Computed values

Formula	Space group	Method	Formation energy from the elements [eV atom⁻¹]
Hf2CoGa3	Cm	r2SCAN meta-GGA	-0.47
CuZn$_2$AlTe$_4$	I$\bar{4}$2m	rVV10	-0.36